Simulation summary

VPd$_{5}$Pt$_{4}$ (C2/m, monoclinic)
functional: DFT-r2SCAN
elastic constant (C11): 346 GPa
elastic constant (C12): 139 GPa
elastic constant (C13): 176 GPa
elastic constant (C22): 338 GPa
elastic constant (C23): 177 GPa
elastic constant (C33): 293 GPa

Ni$_{4}$Ir$_{2}$In$_{2}$C (P4/mmm, tetragonal)
functional: DFT-r2SCAN
elastic constant (C11): 311 GPa
elastic constant (C12): 131 GPa
elastic constant (C13): 189 GPa
elastic constant (C33): 227 GPa
elastic constant (C44): 106 GPa
elastic constant (C66): 61.7 GPa

Ca$_{2}$Pt$_{4}$Zn$_{3}$Al (P-4m2, tetragonal)
functional: DFT-r2SCAN
elastic constant (C11): 140 GPa
elastic constant (C12): 75.0 GPa
elastic constant (C13): 105 GPa
elastic constant (C33): 166 GPa
elastic constant (C44): 27.6 GPa
elastic constant (C66): 34.4 GPa

AgBiGe2S6 (C2/c)
functional: DFT-r2SCAN
elastic constant (C44): 15.2 GPa
elastic constant (C55): 10.9 GPa
elastic constant (C66): 19.0 GPa
elastic constant (C15): 6.3 GPa
elastic constant (C25): 1.7 GPa
elastic constant (C35): 5.1 GPa

ZnGa$_{2}$Te$_{2}$S$_{2}$ (C2, monoclinic)
functional: r2SCAN+rVV10
elastic constant (C46): 0.0 GPa

Rh$_{4}$Sn$_{3}$Bi (Pm, monoclinic)
functional: DFT-r2SCAN
elastic constant (C11): 235 GPa
elastic constant (C12): 130 GPa
elastic constant (C13): 111 GPa
elastic constant (C22): 155 GPa
elastic constant (C23): 99.9 GPa
elastic constant (C33): 133 GPa

Bi$_{6}$GaNb$_{3}$O$_{18}$ (P1, triclinic)
functional: DFT-r2SCAN
elastic constant (C11): 173 GPa
elastic constant (C12): 12.9 GPa
elastic constant (C13): 67.7 GPa
elastic constant (C22): 142 GPa
elastic constant (C23): 50.9 GPa
elastic constant (C33): 114 GPa

Rh$_{4}$InAs$_{3}$ (Imm2, orthorhombic)
functional: DFT-r2SCAN
elastic constant (C44): 88.2 GPa
elastic constant (C55): 67.2 GPa
elastic constant (C66): 77.7 GPa

CsIF$_{2}$ (P6$_{3}$/mmc, hexagonal)
functional: DFT-r2SCAN
elastic constant (C11): 19.4 GPa
elastic constant (C12): 11.3 GPa
elastic constant (C13): 10.6 GPa
elastic constant (C33): 14.4 GPa
elastic constant (C44): 0.0 GPa

La$_{3}$Cu$_{4}$Al$_{2}$ (C2/m, monoclinic)
functional: DFT-r2SCAN
elastic constant (C46): 3.7 GPa

Li$_{2}$AgSn$_{2}$ (I4$_{1}$/amd, tetragonal)
functional: DFT-r2SCAN
elastic constant (C11): 86.6 GPa
elastic constant (C12): 18.7 GPa
elastic constant (C13): 40.1 GPa
elastic constant (C33): 62.2 GPa
elastic constant (C44): 34.8 GPa
elastic constant (C66): 14.0 GPa

PdPt$_{4}$Cu (P4/mmm, tetragonal)
functional: DFT-r2SCAN
elastic constant (C11): 368 GPa
elastic constant (C12): 160 GPa
elastic constant (C13): 200 GPa
elastic constant (C33): 272 GPa
elastic constant (C44): 78.3 GPa
elastic constant (C66): 40.1 GPa